{"compound": "Al2As3Na2", "space_group": "P21/c", "system": "-2.4% biaxial strain in the (010) plane", "method": "vdW-DF2", "computed E_g [eV]": 1.26}
{"compound": "ordered Mg0.5Cd0.5Te", "space_group": "P-4m2", "method": "HSE06 hybrid DFT", "computed E_g [eV]": 2.37}
{"compound": "Ce3CI5", "space_group": "P-1", "method": "r2SCAN meta-GGA", "computed E_g [eV]": 0.18}
{"compound": "ZnTe0.489Se0.511", "space_group": "F-43m", "system": "random alloy", "method": "HSE06 hybrid DFT", "computed E_g [eV]": 2.13}